DFT results

## NaSnP (space group R3m)
DFT (r2SCAN) results
unit-cell volume (hexagonal axes, Z = 3): 236.2 Å³

## LiPd2Bi (space group Fm-3m)
DFT (r2SCAN) results
cell volume: 274.4 Å³
number of atoms in the cell: 16

## Ag6CTe (space group P-6m2)
PET-OMat-S (machine-learned potential) results
unit cell volume (Z = 1): 158.4 Å³
volume per atom: 19.80 Å³

## C14H12N4O5 (space group P-1)
r2SCAN+rVV10 results
cell volume V: 669.2 Å³
number of formula units Z: 2